First-principles data

Formula  Space group  System  Method  Result  observed
VB  Pnma  -  r2SCAN  shear elastic modulus 251 GPa; E 583 GPa; Poisson's ratio 0.16; calculated density 5.70 g/cm3; bulk modulus −V(∂P/∂V) 287 GPa; universal anisotropy 0.07  VB (Cmcm): density = 5.6 g/cm³ (specific gravity)
Ag3AsS3  R3c  -  r2SCAN shifted to the HSE06 gap  refractive index extrapolated to infinite wavelength 2.69; high-frequency relative permittivity 7.25; refractive index at 589 nm 2.96; Δn (long-wavelength limit) 0.186; double refraction for 589 nm light 0.255; direct absorption edge (α = 1 μm⁻¹) 2.57 eV  refractive index = 2.98 (single crystal, at 633 nm, light polarisation listed as parallel, [001] acoustic wave), electronic permittivity = 7.45 (proustite, in the basal plane, 295 K), size of the birefringence = 0.22 (proustite, single crystal)
Th<sub>2</sub>(CN<sub>2</sub>)N<sub>2</sub>  I4/mmm  -  r2SCAN shifted to the HSE06 gap  refractive index at 589 nm (E ⊥ c) 2.35; refractive index at 589 nm for light polarized along c 2.62  -
boron subphosphide  R-3m  N<sub>P</sub> center  r2SCAN with HSE06 band edges  acceptor level (-/0) above E<sub>v</sub> 2.15 eV; acceptor level (-/0) below E<sub>c</sub> 1.06 eV; double acceptor level (2-/-) above E<sub>v</sub> 3.15 eV; double acceptor level (2-/-) below E<sub>c</sub> 0.07 eV  -
I-42d ZnSnP2(110) on I-42d CuInS2(110)  -  -  r2SCAN+rVV10  work of separation W<sub>sep</sub> 1.64 J m-2; closest approach of atoms across the junction 2.23 angstrom; potential step due to the interface dipole -0.04 eV  -
Y2Ni4InSi3  P-4m2  -  r2SCAN  mean atoms-in-molecules (AIM) charge on Y 1.75 e; mean atoms-in-molecules (AIM) charge on Ni -0.74 e; mean atoms-in-molecules (AIM) charge on In 0.13 e; mean atoms-in-molecules (AIM) charge on Si -0.23 e  -
CuAu(101) on Bi2O3(010) (bismite structure)  -  -  r2SCAN+rVV10  interfacial distance 2.08 angstrom  -
Ni<sub>2</sub>HfGa  Fm-3m  -  LDA  heat of formation -0.60 eV atom⁻¹  -
As<sub>4</sub>SeS<sub>3</sub>Cl<sub>4</sub>  Cm  -  r2SCAN+D3(BJ)  theoretical energy band gap 1.49 eV  -
Tl3BiPa2O9  P-3m1  -  r2SCAN  hole effective mass m<sub>h</sub>* in the (001) plane 0.72 mₑ; hole effective mass along the c axis 0.71 mₑ  -
Y<sub>2</sub>PdGeSi  C2/m  -  r2SCAN  Curie temperature 137 K; mean-field transition temperature T<sub>MF</sub> 221 K; Θ<sub>CW</sub> 221 K; magnon bandwidth 301 meV  -
vertical BN/BiOBr heterostructure of monolayers  -  -  r2SCAN+rVV10 with HSE06 band edges  conduction band discontinuity ΔE<sub>c</sub> (positive if higher in BN) 3.83 eV  -